[r²SCAN] monoclinic CaLa2O3Te (C2/m, monoclinic): magnetic moment = 0.00 μB per formula unit
[r2SCAN+rVV10] CsAg4GaSnAs4Se12 (I-4): magnetic moment = 0.00 μB per formula unit
[r²SCAN] triclinic PbZr3O8 (P1, triclinic): magnetic moment = 0.00 μB per formula unit
[PBE+U] orthorhombic CaMnB3O7 (Cmme, orthorhombic) (remark: another spin order may be lower): magnetic moment = 4.00 μB per formula unit
[r²SCAN] monoclinic Na2NiGeO4 (Pc, monoclinic) (remark: another spin order may be lower): magnetic moment = 2.0 μB per formula unit
[HSE] MnBeZn2S4 (I-42m) (remark: another spin order may be lower): magnetic moment = 5.00 μB per formula unit
[r²SCAN] tetragonal MgMnPF (P4/nmm, tetragonal): magnetic moment = 0.00 μB per formula unit
[HSE] monoclinic Ti3VO8 (P2/m, monoclinic) (remark: another spin order may be lower): magnetic moment = 1.00 μB per formula unit
[r²SCAN] orthorhombic Sc2Ni2Ga (Immm, orthorhombic): magnetic moment = 0.00 μB per formula unit
[r2SCAN+rVV10] rhombohedral CaGe2P2 (R-3m, rhombohedral): magnetic moment = 0.00 μB per formula unit
[r2SCAN+rVV10] tetragonal MgCrO2 (P4/mmm, tetragonal) (remark: not the ground state): magnetic moment = 4.00 μB per formula unit
[r²SCAN] trigonal Zr8O2N7 (P-3m1, trigonal): magnetic moment = 0.00 μB per formula unit
[r2SCAN+rVV10] monoclinic Na2HfTe3 (C2/m, monoclinic): magnetic moment = 0.00 μB per formula unit
[PBEsol+SOC] orthorhombic UPt (Cmcm, orthorhombic) (remark: doubtful: this method may have relaxed the cell to another structure than the given one): magnetic moment = 0.44 μB per formula unit
[r2SCAN+rVV10] Gd3SnO (Pm-3m): magnetic moment = 0.00 μB per formula unit
[r²SCAN] tetragonal Zr2TcCd (P4/mmm, tetragonal): magnetic moment = 0.00 μB per formula unit